Simulation summary

GGA-PBEsol run on ZrYAs2 (#166) finished: cell volume (hexagonal axes) = 257.7 Å³, number of formula units Z = 3
r²SCAN run on ZnCd5 (#187) finished: cell volume (6 atoms) = 123.3 Å³
r²SCAN run on Ag2CuGd3O6 (#12) finished: cell volume (Z = 2) = 403.9 Å³, volume per atom = 16.83 Å³
r²SCAN run on Ag5Pd2La4 (#10) finished: cell volume = 274.6 Å³, number of atoms in the cell = 11
r²SCAN run on HgNa2SiS4 (#82) finished: cell volume (Z = 2) = 389.1 Å³
HSE run on Sn6AgCuAu6 (#146) finished: cell volume (hexagonal axes, Z = 3) = 961.1 Å³
GGA-PBEsol run on VNbO4 (Cmmm) finished: cell volume (Z = 2) = 129.2 Å³, volume per atom = 10.77 Å³
BLYP run on PtNiCoTa (#216) finished: cell volume = 226.0 Å³, number of atoms in the cell = 16, volume per atom = 14.13 Å³
GGA-PBEsol run on LaTeO (Cmce) finished: cell volume = 549.4 Å³, number of atoms in the cell = 24, volume per atom = 22.89 Å³
r²SCAN run on BiSnCuAu (#156) finished: cell volume = 88.80 Å³, number of atoms in the cell = 4
GFN1-xTB (tight binding) run on Al3Ga2InAs6 (#8) finished: cell volume = 550.9 Å³, number of formula units Z = 2
r²SCAN run on Pt5Si4 (#87) finished: cell volume = 299.9 Å³, number of atoms in the cell = 18
MACE-MPA-0 (machine-learned potential) run on HfZr2S3 (R32) finished: cell volume (hexagonal axes, 18 atoms) = 315.0 Å³, volume per atom = 17.50 Å³
r²SCAN run on SrHfTeO6 (P312) finished: cell volume (Z = 1) = 132.8 Å³
BEEF-vdW run on BaMg2LaCo (P4/mmm) finished: cell volume (Z = 1) = 145.5 Å³, volume per atom = 29.09 Å³
PET-MAD-S 1.6+D3(BJ) (machine-learned potential) run on ZnCd2Te3 (#9) finished: cell volume (24 atoms) = 771.8 Å³, volume per atom = 32.16 Å³
rVV10 run on VZrBr6 (#162) finished: cell volume = 238.5 Å³, number of atoms in the cell = 8
r²SCAN run on KAsSeO6 (#149) finished: cell volume (Z = 1) = 122.3 Å³, volume per atom = 13.59 Å³
MEAM (force field) run on B2 PdAl finished: cell volume (2 atoms) = 26.47 Å³, volume per atom = 13.23 Å³
r²SCAN run on Al5GaAs6 (#25) finished: cell volume (12 atoms) = 274.2 Å³
PET-MAD-S 1.6 (machine-learned potential) run on MoW2N3 (#189) finished: cell volume (6 atoms) = 60.62 Å³, volume per atom = 10.10 Å³
GGA-PBE run on InBaLiP2 (#14) finished: cell volume (20 atoms) = 506.2 Å³, volume per atom = 25.31 Å³
r2SCAN+U run on ilmenite-type MnSnO3 (R-3) finished: cell volume (hexagonal axes, 30 atoms) = 363.0 Å³
r²SCAN run on In2NiPd (#225) finished: cell volume = 263.1 Å³, number of formula units Z = 4, volume per atom = 16.45 Å³
r2SCANh run on Zn16AuGe8Si8As31 (#1) finished: cell volume = 1405 Å³, number of formula units Z = 1
MACE-MPA-0 (machine-learned potential) run on Ni2PI (#31) finished: cell volume = 151.8 Å³, number of atoms in the cell = 8
r²SCAN run on TaAu2CuTe4 (#111) finished: cell volume (8 atoms) = 235.0 Å³, volume per atom = 29.38 Å³
r2SCAN+rVV10 run on 2H-MoSeS (#186) finished: cell volume = 115.6 Å³, number of formula units Z = 2
MACE-MPA-0 (machine-learned potential) run on CrRbF6 (#148) (remark: doubtful) finished: cell volume (hexagonal axes) = 463.0 Å³, number of atoms in the cell = 24
HISS run on ZnRh2Ta (#123) finished: cell volume (4 atoms) = 58.27 Å³, volume per atom = 14.57 Å³
HSE run on Ga2InP2Sb (#44) finished: cell volume = 297.0 Å³, number of formula units Z = 2
r2SCAN+rVV10 run on bonattite (CuSO4·3H2O) finished: cell volume = 515.4 Å³, number of formula units Z = 4, volume per atom = 8.590 Å³